Calculated properties

rock-salt KF(100) with a CsCl-type PrCd(110) overlayer, lattice match 2 by r2SCAN+rVV10 with HSE06 band edges (remark: this method failed a lab check: a barrier's change between two metals on one substrate; 4f levels left out) → Ec − EF at the interface 0.981 eV, EF − Ev at the interface 7.42 eV
Au2MgSc3 (space group Pmc21) by r2SCAN meta-GGA → D(EF) with spin-orbit interaction 0.64 per eV per atom
AlLiFr2P2 (space group Ibam) by r2SCAN+rVV10 → NN Al–P separation 2.42 Å, NN Li–P separation 2.66 Å, NN Fr–P separation 3.53 Å
Cu2BaO2 (space group I41/amd) by r2SCAN meta-GGA → NN Cu–O separation 1.83 Å, NN Ba–O separation 2.63 Å